First-principles data

With r²SCAN, we obtain for Nb6Zn7 (R-3m) a root-mean-square displacement of niobium along the c axis at 298 K of 0.061 Å, an rms displacement of Nb perpendicular to c at 298 K of 0.063 Å, a root-mean-square displacement of zinc along the c axis at 298 K of 0.074 Å and an rms displacement of Zn perpendicular to c at 298 K of 0.069 Å.

With r²SCAN, we obtain for Ba$_6$Re$_2$ON$_6$ (R-3, No. 148) a root-mean-square displacement of barium along the c axis at 298 K of 0.110 Å, an rms displacement of Ba perpendicular to c at 298 K of 0.101 Å, a root-mean-square displacement of rhenium along the c axis at 298 K of 0.088 Å, an rms displacement of Re perpendicular to c at 298 K of 0.077 Å, a root-mean-square displacement of oxygen along the c axis at 298 K of 0.117 Å and an rms displacement of O perpendicular to c at 298 K of 0.111 Å.

Calculations on KAlBr4 (Pnna) with r2SCAN+rVV10 yield a √⟨u_a²⟩ of K at 298 K of 0.170 Å, a root mean square displacement (RMSD) of K along the crystallographic b axis at 298 K of 0.198 Å, a root-mean-square displacement of potassium along the c axis at 298 K of 0.198 Å, a √⟨u_a²⟩ of Al at 298 K of 0.144 Å, a root mean square displacement (RMSD) of Al along the crystallographic b axis at 298 K of 0.175 Å and a root-mean-square displacement of aluminum along the c axis at 298 K of 0.160 Å.

Calculations on Sr$_2$Ag(PO$_4$)$_2$ (C2/m, No. 12) with r²SCAN yield a √⟨u_a²⟩ of P at 298 K of 0.081 Å, a root mean square displacement (RMSD) of P along the crystallographic b axis at 298 K of 0.088 Å, a root-mean-square displacement of phosphorus along the c axis at 298 K of 0.088 Å, a √⟨u_a²⟩ of O at 298 K of 0.099 Å, a root mean square displacement (RMSD) of O along the crystallographic b axis at 298 K of 0.118 Å and a root-mean-square displacement of oxygen along the c axis at 298 K of 0.113 Å.

With r²SCAN, we obtain for Ba3V2O8 (R-3m) a root-mean-square displacement of barium along the c axis at 298 K of 0.081 Å, an rms displacement of Ba perpendicular to c at 298 K of 0.115 Å, a root-mean-square displacement of vanadium along the c axis at 298 K of 0.074 Å, an rms displacement of V perpendicular to c at 298 K of 0.081 Å, a root-mean-square displacement of oxygen along the c axis at 298 K of 0.109 Å and an rms displacement of O perpendicular to c at 298 K of 0.134 Å.

With r2SCAN+rVV10, we obtain for CaGaAlSe$_4$ (P4/nbm, No. 125) a root-mean-square displacement of selenium along the c axis at 298 K of 0.095 Å and an rms displacement of Se perpendicular to c at 298 K of 0.108 Å.

With r2SCAN+rVV10, we obtain for CrPSeS$_3$ (C2/m, No. 12) a √⟨u_a²⟩ of Se at 298 K of 0.091 Å, a root mean square displacement (RMSD) of Se along the crystallographic b axis at 298 K of 0.096 Å, a root-mean-square displacement of selenium along the c axis at 298 K of 0.102 Å, a √⟨u_a²⟩ of S at 298 K of 0.097 Å, a root mean square displacement (RMSD) of S along the crystallographic b axis at 298 K of 0.102 Å and a root-mean-square displacement of sulfur along the c axis at 298 K of 0.116 Å.

With r²SCAN, we obtain for calcium copper selenite (CaCu(SeO$_3$)$_2$) (C2/c, No. 15) a √⟨u_a²⟩ of Ca at 298 K of 0.116 Å, a root mean square displacement (RMSD) of Ca along the crystallographic b axis at 298 K of 0.103 Å, a root-mean-square displacement of calcium along the c axis at 298 K of 0.091 Å, a √⟨u_a²⟩ of Cu at 298 K of 0.123 Å, a root mean square displacement (RMSD) of Cu along the crystallographic b axis at 298 K of 0.080 Å and a root-mean-square displacement of copper along the c axis at 298 K of 0.090 Å.

Calculations on 1:2 ordered perovskite barium magnesium niobium oxide with r²SCAN yield a root-mean-square displacement of oxygen along the c axis at 298 K of 0.083 Å and an rms displacement of O perpendicular to c at 298 K of 0.083 Å.

Calculations on Cs$_2$Mo$_3$O$_{10}$ (C2/c, No. 15) with r²SCAN yield a √⟨u_a²⟩ of Cs at 298 K of 0.173 Å, a root mean square displacement (RMSD) of Cs along the crystallographic b axis at 298 K of 0.193 Å, a root-mean-square displacement of cesium along the c axis at 298 K of 0.154 Å, a √⟨u_a²⟩ of Mo at 298 K of 0.129 Å, a root mean square displacement (RMSD) of Mo along the crystallographic b axis at 298 K of 0.164 Å and a root-mean-square displacement of molybdenum along the c axis at 298 K of 0.125 Å.

With r²SCAN, we obtain for calcium scandium oxide (CaSc$_2$O$_4$) (Pnma, No. 62) a √⟨u_a²⟩ of O at 298 K of 0.076 Å, a root mean square displacement (RMSD) of O along the crystallographic b axis at 298 K of 0.069 Å and a root-mean-square displacement of oxygen along the c axis at 298 K of 0.073 Å.

Calculations on Sr$_3$In$_2$As$_4$ (C2/c, No. 15) with r2SCAN+rVV10 yield a √⟨u_a²⟩ of Sr at 298 K of 0.106 Å, a root mean square displacement (RMSD) of Sr along the crystallographic b axis at 298 K of 0.104 Å, a root-mean-square displacement of strontium along the c axis at 298 K of 0.144 Å, a √⟨u_a²⟩ of In at 298 K of 0.102 Å, a root mean square displacement (RMSD) of In along the crystallographic b axis at 298 K of 0.095 Å and a root-mean-square displacement of indium along the c axis at 298 K of 0.106 Å.

With r²SCAN, we obtain for KNOF2 (Pnma) a √⟨u_a²⟩ of K at 298 K of 0.165 Å, a root mean square displacement (RMSD) of K along the crystallographic b axis at 298 K of 0.144 Å, a root-mean-square displacement of potassium along the c axis at 298 K of 0.166 Å, a √⟨u_a²⟩ of N at 298 K of 0.168 Å, a root mean square displacement (RMSD) of N along the crystallographic b axis at 298 K of 0.166 Å and a root-mean-square displacement of nitrogen along the c axis at 298 K of 0.184 Å.

Calculations on MnSnSe$_4$ (P2/m, No. 10) with r2SCAN+rVV10 yield a √⟨u_a²⟩ of Se at 298 K of 0.101 Å, a root mean square displacement (RMSD) of Se along the crystallographic b axis at 298 K of 0.101 Å and a root-mean-square displacement of selenium along the c axis at 298 K of 0.127 Å.

Calculations on Dy$_2$Zn(SO$_4$)$_2$(TeO$_3$)$_2$ (P-1, No. 2) with r²SCAN yield a √⟨u_a²⟩ of Dy at 298 K of 0.081 Å, a root mean square displacement (RMSD) of Dy along the crystallographic b axis at 298 K of 0.077 Å, a root-mean-square displacement of dysprosium along the c axis at 298 K of 0.078 Å, a √⟨u_a²⟩ of Zn at 298 K of 0.085 Å, a root mean square displacement (RMSD) of Zn along the crystallographic b axis at 298 K of 0.099 Å and a root-mean-square displacement of zinc along the c axis at 298 K of 0.089 Å.

Calculations on MnSc$_2$ZrS$_6$ (R3, No. 146) with r²SCAN yield a root-mean-square displacement of sulfur along the c axis at 298 K of 0.096 Å and an rms displacement of S perpendicular to c at 298 K of 0.091 Å.